r2SCAN+rVV10 gives Sr2BaAs (space group R-3m, no. 166) a max. eigenvalue of the ωp tensor of 1.31 eV.